We ran the RPA on formation and cohesion (on r²SCAN's orbitals) on Be13C5N2 (space group I-4m2) and found that its RPA energy of formation ΔE_f is -0.53 eV per atom and its RPA cohesive energy is 4.86 eV per atom. When Sc2Rh5AlB2 (space group P4/mbm) is calculated with the RPA on formation and cohesion (on r²SCAN's orbitals), the RPA energy of formation ΔE_f is -0.95 eV per atom and the RPA cohesive energy is 6.01 eV per atom.